First-principles data

According to r²SCAN, Sr2GeO4 in Fddd (at 600 K) has a lattice contribution to the thermal conductivity along a within one grain of size 100 nm of 2.0 W m-1 K-1, a b-axis κph within one 100 nm crystallite of 2.3 W m-1 K-1 and a single-grain lattice thermal conductivity κl (c axis, 100 nm grain) of 2.1 W m-1 K-1.

At the r²SCAN+U level, W2VAlO8 in P2/c (600 K) shows a lattice contribution to the thermal conductivity along a within one grain of size 100 nm of 4.4 W m-1 K-1, a b-axis κph within one 100 nm crystallite of 3.6 W m-1 K-1 and a single-grain lattice thermal conductivity κl (c axis, 100 nm grain) of 3.8 W m-1 K-1.

At the r²SCAN level, CdO in P63/mmc (300 K) shows a lattice contribution to the thermal conductivity along a within one grain of size 100 nm of 6.1 W m-1 K-1, a b-axis κph within one 100 nm crystallite of 6.1 W m-1 K-1 and a single-grain lattice thermal conductivity κl (c axis, 100 nm grain) of 13 W m-1 K-1.

At the r²SCAN+rVV10 level, Zn2Ba2P3 in C2/m (300 K) shows a lattice contribution to the thermal conductivity along a within one grain of size 100 nm of 0.85 W m-1 K-1, a b-axis κph within one 100 nm crystallite of 1.6 W m-1 K-1 and a single-grain lattice thermal conductivity κl (c axis, 100 nm grain) of 0.70 W m-1 K-1.

According to r²SCAN, ZnLiKO2 in C2/m (300 K) has a lattice contribution to the thermal conductivity along a within one grain of size 100 nm of 2.5 W m-1 K-1, a b-axis κph within one 100 nm crystallite of 5.2 W m-1 K-1 and a single-grain lattice thermal conductivity κl (c axis, 100 nm grain) of 2.1 W m-1 K-1.

At the r²SCAN+rVV10 level, Al2SrSe2S2 in Cccm (300 K) shows a lattice contribution to the thermal conductivity along a within one grain of size 100 nm of 3.0 W m-1 K-1, a b-axis κph within one 100 nm crystallite of 1.7 W m-1 K-1 and a single-grain lattice thermal conductivity κl (c axis, 100 nm grain) of 1.3 W m-1 K-1.

According to r²SCAN, ordered TiGe0.125Si0.875 in P-1 (600 K) (remark: metallic, and in good metals electrons carry most of the heat; the lattice part leaves out scattering by electrons, so may be too high) has a lattice contribution to the thermal conductivity along a within one grain of size 100 nm of 5.4 W m-1 K-1, a b-axis κph within one 100 nm crystallite of 5.2 W m-1 K-1 and a single-grain lattice thermal conductivity κl (c axis, 100 nm grain) of 5.8 W m-1 K-1.

At the r²SCAN+U level, Sr6YCr(BO3)6 in R-3 (at 600 K) shows a lattice contribution to the thermal conductivity along a within one grain of size 100 nm of 1.2 W m-1 K-1, a b-axis κph within one 100 nm crystallite of 1.2 W m-1 K-1 and a single-grain lattice thermal conductivity κl (c axis, 100 nm grain) of 1.4 W m-1 K-1.

According to r²SCAN+U, TbCrO3 in Pnma (at 300 K) has a lattice contribution to the thermal conductivity along a within one grain of size 100 nm of 5.3 W m-1 K-1, a b-axis κph within one 100 nm crystallite of 5.2 W m-1 K-1 and a single-grain lattice thermal conductivity κl (c axis, 100 nm grain) of 5.0 W m-1 K-1.

At the r²SCAN+U+rVV10 level, Rb3W2Cl9 in P63/mmc (at 300 K) shows a lattice contribution to the thermal conductivity along a within one grain of size 100 nm of 0.38 W m-1 K-1, a b-axis κph within one 100 nm crystallite of 0.38 W m-1 K-1 and a single-grain lattice thermal conductivity κl (c axis, 100 nm grain) of 0.42 W m-1 K-1.

At the r²SCAN+rVV10 level, AuAsSe in Cm (600 K) (remark: metallic, and in good metals electrons carry most of the heat; the lattice part leaves out scattering by electrons, so may be too high) shows a lattice contribution to the thermal conductivity along a within one grain of size 100 nm of 0.63 W m-1 K-1, a b-axis κph within one 100 nm crystallite of 6.9 W m-1 K-1 and a single-grain lattice thermal conductivity κl (c axis, 100 nm grain) of 2.7 W m-1 K-1.

At the r²SCAN level, Y2O2(SO4) in C2/c (at 600 K) shows a lattice contribution to the thermal conductivity along a within one grain of size 100 nm of 1.6 W m-1 K-1, a b-axis κph within one 100 nm crystallite of 2.7 W m-1 K-1 and a single-grain lattice thermal conductivity κl (c axis, 100 nm grain) of 2.5 W m-1 K-1.